DFT results

According to r2SCAN, SrLa5BiS7 (P1, no. 1) has a conventional cell volume (Z = 1) of 359.8 Å³.